First-principles data

| Crystal | Symmetry | Method | Cell volume [Å³] | Number of formula units Z | Volume per atom [Å³] |
|---|---|---|---|---|---|
| intermetallic InGa2Sn | Fm-3m | LAK | 396.4 | 4 | 24.77 |